{"formula": "Pt₃Cu₂", "sg": "P3̄m1", "xc": "HSE06 hybrid DFT", "lowest zone-center optical phonon frequency (negative if imaginary) [cm⁻¹]": 36.30}
{"formula": "C₁₁H₁₄Cl₂N₂Sn", "sg": "P1̄", "xc": "r²SCAN+rVV10", "average QTAIM charge of N [e]": -1.32, "average QTAIM charge of H [e]": 0.12, "average QTAIM charge of Sn [e]": 1.91, "average QTAIM charge of C [e]": 0.04, "average QTAIM charge of Cl [e]": -0.72}
{"formula": "K2Se2", "sg": "P-62m", "xc": "r2SCAN meta-GGA", "ordinary refractive index": 1.712, "refractive index for light polarized along the c axis": 2.093}
{"formula": "CsAl2P5O16", "sg": "Pc", "xc": "r2SCAN meta-GGA", "average volume of cesium atoms by Bader partitioning [Å3]": 36.0, "average volume of aluminum atoms by Bader partitioning [Å3]": 3.2, "average volume of phosphorus atoms by Bader partitioning [Å3]": 2.8, "average volume of oxygen atoms by Bader partitioning [Å3]": 15.5}
{"formula": "Sc₅MgCu₄", "sg": "P4/mmm", "xc": "r2SCAN meta-GGA", "(ρλ)_max (worst transport axis) [×10⁻¹⁶ Ω m²]": 17.8}
{"formula": "MnIn2AlS6", "sg": "C2/c", "xc": "r2SCAN meta-GGA", "theoretical band gap [eV]": 0.69}
{"formula": "La₂IrO₆", "sg": "P2₁2₁2₁", "xc": "r2SCAN meta-GGA", "heat of formation [eV per atom]": -2.49}
{"formula": "CoHPO₃·H₂O", "sg": "Pca2₁", "xc": "r²SCAN+U+rVV10 shifted to the HSE06 gap", "refractive index in the long-wavelength limit": 1.64, "ε_∞": 2.70, "refractive index n (λ = 589 nm)": 1.66, "long-wavelength birefringence": 0.023, "double refraction for 589 nm light": 0.024, "Abbe no.": 58}
{"formula": "RhCo3Ni2Al6", "sg": "C2/m", "case": "(001) surface, 18.3 Å film", "xc": "DFT (PBEsol)", "mean nearest-neighbour distance [angstrom]": 2.444, "slab thickness between the outermost nuclei [angstrom]": 16.50, "minimum interatomic distance [angstrom]": 2.379}
{"formula": "LaGeO₃Cl", "sg": "C2/m", "xc": "r2SCAN meta-GGA", "theoretical direct band gap [eV]": 4.96}
{"formula": "Rb₂SrThS₄", "sg": "P2/m", "case": "vacant sulfur site, 2m site (0.26, 0, 0.7), most favorable growth conditions for the defect", "xc": "r²SCAN+rVV10 with HSE06 band edges", "remark": "further charges may be stable", "formation energy ΔE_f with the Fermi level at the center of the bandgap [eV]": -0.37}
{"formula": "Mg2Pd2In", "sg": "Fdd2", "xc": "r2SCAN meta-GGA", "cell volume per atom [Å3/atom]": 17.9}
{"formula": "Ni3Pd3Pt", "sg": "R-3", "xc": "HSE06 hybrid DFT", "theoretical band gap [eV]": 0.00}
{"formula": "V₅Fe₃", "sg": "P4/mmm", "xc": "r2SCAN meta-GGA", "average QTAIM charge of V [e]": 0.51, "average QTAIM charge of Fe [e]": -0.85}
{"formula": "W₂MoTe₂S₄", "sg": "P3m1", "xc": "r²SCAN+rVV10", "average QTAIM charge of W [e]": 1.49, "average QTAIM charge of Mo [e]": 0.58, "average QTAIM charge of Te [e]": -0.27, "average QTAIM charge of S [e]": -0.75}
{"formula": "Ti₂Ni₃Zn", "sg": "P4/mmm", "xc": "r2SCAN meta-GGA", "(ρλ)_max (worst transport axis) [×10⁻¹⁶ Ω m²]": 11.3}